Simulation summary

We ran r²SCAN+rVV10 shifted to the HSE06 gap on triclinic Zn3Si4O10(OH)2 (P-1, no. 2) and found that its energy at which direct absorption first reaches 1 per micrometre is 6.70 eV, its calculated energy difference ΔE (absorption onset minus band gap) is 0.86 eV, its energy at which direct absorption first reaches 10 per micrometre is 7.46 eV, its direct absorption coefficient at 589 nm is 0.00 per μm and its ideal solar cell efficiency for a 0.5 μm thick absorber with direct absorption only is 0.0 %. When tetragonal Ti4Nb3In (P4/mmm, no. 123) is calculated with DFT (r2SCAN), the DOS at the Fermi level is 1.04 per eV per atom.